Computed values

r2SCAN run on YCoC₂ (space group Amm2, orthorhombic) finished: PDOS(E_F) of yttrium 4d orbitals per eV per atom of Y = 0.26, PDOS(E_F) of cobalt 3d orbitals per eV per atom of Co = 0.79, PDOS(E_F) of carbon 2p orbitals per eV per atom of C = 0.13
r2SCAN run on HfFeCo (space group Imma, orthorhombic) finished: PDOS(E_F) of hafnium 5d orbitals per eV per atom of Hf = 0.49, PDOS(E_F) of iron 3d orbitals per eV per atom of Fe = 0.47, PDOS(E_F) of cobalt 3d orbitals per eV per atom of Co = 0.62
r2SCAN run on La₂NiCu₃Ga₄ (space group P4̄m2, tetragonal) finished: PDOS(E_F) of lanthanum 5d orbitals per eV per atom of La = 1.14, PDOS(E_F) of lanthanum 4f orbitals per eV per atom of La = 0.088, PDOS(E_F) of nickel 3d orbitals per eV per atom of Ni = 0.84, PDOS(E_F) of copper 3d orbitals per eV per atom of Cu = 0.16, PDOS(E_F) of gallium 4s orbitals per eV per atom of Ga = 0.047, PDOS(E_F) of gallium 4p orbitals per eV per atom of Ga = 0.69
r2SCAN run on Pd12Sn3Ge (space group P4/mmm) finished: PDOS(E_F) of palladium 4d orbitals per eV per atom of Pd = 0.25, PDOS(E_F) of tin 5s orbitals per eV per atom of Sn = 0.047, PDOS(E_F) of tin 5p orbitals per eV per atom of Sn = 0.051, PDOS(E_F) of germanium 4s orbitals per eV per atom of Ge = 0.008, PDOS(E_F) of germanium 4p orbitals per eV per atom of Ge = 0.046
r2SCAN run on Ni₅Ag₃ (space group Cmmm, orthorhombic) finished: PDOS(E_F) of nickel 3d orbitals per eV per atom of Ni = 1.06, PDOS(E_F) of silver 4d orbitals per eV per atom of Ag = 0.11
r2SCAN run on CaPt₄Al₆ (space group P6̄m2, hexagonal) finished: PDOS(E_F) of calcium 3d orbitals per eV per atom of Ca = 0.33, PDOS(E_F) of platinum 5d orbitals per eV per atom of Pt = 0.21, PDOS(E_F) of aluminum 3p orbitals per eV per atom of Al = 0.38
r2SCAN run on Ti5SiSb2 (space group I4/mcm) finished: PDOS(E_F) of titanium 3d orbitals per eV per atom of Ti = 1.13, PDOS(E_F) of silicon 3p orbitals per eV per atom of Si = 0.077, PDOS(E_F) of antimony 5s orbitals per eV per atom of Sb = 0.009, PDOS(E_F) of antimony 5p orbitals per eV per atom of Sb = 0.082
r2SCAN run on TiCrC₂ (space group P6₃/mmc, hexagonal) finished: PDOS(E_F) of titanium 3d orbitals per eV per atom of Ti = 0.11, PDOS(E_F) of chromium 3d orbitals per eV per atom of Cr = 0.16, PDOS(E_F) of carbon 2p orbitals per eV per atom of C = 0.028
r2SCAN+rVV10 run on Ta₂NbSe₂S₄ (space group Cm, monoclinic) finished: PDOS(E_F) of tantalum 5d orbitals per eV per atom of Ta = 0.47, PDOS(E_F) of niobium 4d orbitals per eV per atom of Nb = 0.53, PDOS(E_F) of selenium 4p orbitals per eV per atom of Se = 0.068, PDOS(E_F) of sulfur 3p orbitals per eV per atom of S = 0.066
r2SCAN run on RbAcPd₆O₈ (space group Pm3̄, cubic) finished: PDOS(E_F) of actinium 6d orbitals per eV per atom of Ac = 0.005, PDOS(E_F) of actinium 5f orbitals per eV per atom of Ac = 0.015, PDOS(E_F) of palladium 4d orbitals per eV per atom of Pd = 0.32, PDOS(E_F) of oxygen 2p orbitals per eV per atom of O = 0.062
r2SCAN run on Co₅NiGa₆ (space group Cmmm, orthorhombic) finished: PDOS(E_F) of cobalt 3d orbitals per eV per atom of Co = 0.34, PDOS(E_F) of nickel 3d orbitals per eV per atom of Ni = 0.22, PDOS(E_F) of gallium 4s orbitals per eV per atom of Ga = 0.015, PDOS(E_F) of gallium 4p orbitals per eV per atom of Ga = 0.11
r2SCAN run on EuGe₂ (space group Cmmm, orthorhombic) finished: PDOS(E_F) of europium 5d orbitals per eV per atom of Eu = 0.28, PDOS(E_F) of europium 4f orbitals per eV per atom of Eu = 0.47, PDOS(E_F) of germanium 4s orbitals per eV per atom of Ge = 0.087, PDOS(E_F) of germanium 4p orbitals per eV per atom of Ge = 0.20
r2SCAN run on HfTi₂Sn (space group Cmcm, orthorhombic) finished: PDOS(E_F) of hafnium 5d orbitals per eV per atom of Hf = 0.53, PDOS(E_F) of titanium 3d orbitals per eV per atom of Ti = 0.66, PDOS(E_F) of tin 5s orbitals per eV per atom of Sn = 0.004, PDOS(E_F) of tin 5p orbitals per eV per atom of Sn = 0.099
r2SCAN run on NdCoGe₂ (space group Cmcm, orthorhombic) finished: PDOS(E_F) of neodymium 5d orbitals per eV per atom of Nd = 0.39, PDOS(E_F) of cobalt 3d orbitals per eV per atom of Co = 0.68, PDOS(E_F) of germanium 4s orbitals per eV per atom of Ge = 0.028, PDOS(E_F) of germanium 4p orbitals per eV per atom of Ge = 0.18
r2SCAN run on MgTiNb (space group Cmme, orthorhombic) finished: PDOS(E_F) of titanium 3d orbitals per eV per atom of Ti = 1.15, PDOS(E_F) of niobium 4d orbitals per eV per atom of Nb = 0.95
r2SCAN run on ScHf2Al9 (space group P4/mmm) finished: PDOS(E_F) of scandium 3d orbitals per eV per atom of Sc = 0.45, PDOS(E_F) of hafnium 5d orbitals per eV per atom of Hf = 0.59, PDOS(E_F) of aluminum 3p orbitals per eV per atom of Al = 0.15
r2SCAN run on Ti₃Nb₂C₄ (space group C2/m, monoclinic) finished: PDOS(E_F) of titanium 3d orbitals per eV per atom of Ti = 0.37, PDOS(E_F) of niobium 4d orbitals per eV per atom of Nb = 0.63, PDOS(E_F) of carbon 2p orbitals per eV per atom of C = 0.077
r2SCAN run on Pd₈Au₂B (space group Imm2, orthorhombic) finished: PDOS(E_F) of palladium 4d orbitals per eV per atom of Pd = 0.76, PDOS(E_F) of gold 5d orbitals per eV per atom of Au = 0.19, PDOS(E_F) of boron 2p orbitals per eV per atom of B = 0.091
r2SCAN run on CaCu2AlSi (space group Imm2) finished: PDOS(E_F) of calcium 3d orbitals per eV per atom of Ca = 0.38, PDOS(E_F) of copper 3d orbitals per eV per atom of Cu = 0.11, PDOS(E_F) of aluminum 3p orbitals per eV per atom of Al = 0.32, PDOS(E_F) of silicon 3p orbitals per eV per atom of Si = 0.46
r2SCAN run on Ca₃Al₂Sn₄ (space group C2/m, monoclinic) finished: PDOS(E_F) of calcium 3d orbitals per eV per atom of Ca = 0.10, PDOS(E_F) of aluminum 3p orbitals per eV per atom of Al = 0.060, PDOS(E_F) of tin 5s orbitals per eV per atom of Sn = 0.020, PDOS(E_F) of tin 5p orbitals per eV per atom of Sn = 0.11
r2SCAN run on HfIr₂Zn (space group Fm3̄m, cubic) finished: PDOS(E_F) of hafnium 5d orbitals per eV per atom of Hf = 0.062, PDOS(E_F) of iridium 5d orbitals per eV per atom of Ir = 0.099, PDOS(E_F) of zinc 3d orbitals per eV per atom of Zn = 0.002
r2SCAN run on Co2NiInN (space group P4/mmm) finished: PDOS(E_F) of cobalt 3d orbitals per eV per atom of Co = 0.76, PDOS(E_F) of nickel 3d orbitals per eV per atom of Ni = 0.45, PDOS(E_F) of indium 5s orbitals per eV per atom of In = 0.032, PDOS(E_F) of indium 5p orbitals per eV per atom of In = 0.061, PDOS(E_F) of nitrogen 2p orbitals per eV per atom of N = 0.091
r2SCAN run on Ba₂Pt₄AuIn₃ (space group P4̄m2, tetragonal) finished: PDOS(E_F) of barium 5d orbitals per eV per atom of Ba = 0.40, PDOS(E_F) of platinum 5d orbitals per eV per atom of Pt = 0.25, PDOS(E_F) of gold 5d orbitals per eV per atom of Au = 0.095, PDOS(E_F) of indium 5s orbitals per eV per atom of In = 0.095, PDOS(E_F) of indium 5p orbitals per eV per atom of In = 0.56
r2SCAN run on Sr3OsO6 (space group P-1) finished: PDOS(E_F) of strontium 4d orbitals per eV per atom of Sr = 0.042, PDOS(E_F) of osmium 5d orbitals per eV per atom of Os = 0.93, PDOS(E_F) of oxygen 2p orbitals per eV per atom of O = 0.15
r2SCAN run on Mg₄NbRh₅ (space group P4/mmm, tetragonal) finished: PDOS(E_F) of niobium 4d orbitals per eV per atom of Nb = 0.82, PDOS(E_F) of rhodium 4d orbitals per eV per atom of Rh = 0.48
r2SCAN run on Ti₂RhAl (space group F4̄3m, cubic) finished: PDOS(E_F) of titanium 3d orbitals per eV per atom of Ti = 1.11, PDOS(E_F) of rhodium 4d orbitals per eV per atom of Rh = 0.45, PDOS(E_F) of aluminum 3p orbitals per eV per atom of Al = 0.13
r2SCAN run on SrPdIn₂ (space group Cmcm, orthorhombic) finished: PDOS(E_F) of strontium 4d orbitals per eV per atom of Sr = 0.32, PDOS(E_F) of palladium 4d orbitals per eV per atom of Pd = 0.16, PDOS(E_F) of indium 5s orbitals per eV per atom of In = 0.064, PDOS(E_F) of indium 5p orbitals per eV per atom of In = 0.43
r2SCAN run on Cr4Mn2Ga3C3 (space group C2/c) finished: PDOS(E_F) of chromium 3d orbitals per eV per atom of Cr = 0.48, PDOS(E_F) of manganese 3d orbitals per eV per atom of Mn = 0.47, PDOS(E_F) of gallium 4s orbitals per eV per atom of Ga = 0.028, PDOS(E_F) of gallium 4p orbitals per eV per atom of Ga = 0.13, PDOS(E_F) of carbon 2p orbitals per eV per atom of C = 0.093
r2SCAN+rVV10 run on Sr₄Pd (space group I4/mmm, tetragonal) finished: PDOS(E_F) of strontium 4d orbitals per eV per atom of Sr = 0.65, PDOS(E_F) of palladium 4d orbitals per eV per atom of Pd = 0.045
r2SCAN run on Pt5Ga3 (space group Cmmm) finished: PDOS(E_F) of platinum 5d orbitals per eV per atom of Pt = 0.29, PDOS(E_F) of gallium 4s orbitals per eV per atom of Ga = 0.040, PDOS(E_F) of gallium 4p orbitals per eV per atom of Ga = 0.23
r2SCAN run on Mg5Zn2Al (space group P63/mmc) finished: PDOS(E_F) of zinc 3d orbitals per eV per atom of Zn = 0.005, PDOS(E_F) of aluminum 3p orbitals per eV per atom of Al = 0.20
r2SCAN run on CrNi₄Zn₃ (space group P4/mmm, tetragonal) finished: PDOS(E_F) of chromium 3d orbitals per eV per atom of Cr = 1.03, PDOS(E_F) of nickel 3d orbitals per eV per atom of Ni = 0.63, PDOS(E_F) of zinc 3d orbitals per eV per atom of Zn = 0.011